DFT results

formula & symmetry & functional & magnetic hardness parameter & bound on the energy product [kJ/m³] & spin magnetisation [T] \\
\hline
Sc-Zr-Ni compound ScZrNi$_{10}$ & Pmmm, #47 & r²SCAN+SOC & 1.77 & 13 & 0.26 \\
Fe-Zn-Al compound Fe$_{5}$ZnAl$_{2}$ & I4/mmm, #139 & r²SCAN+SOC & 0.51 & 394 & 1.41 \\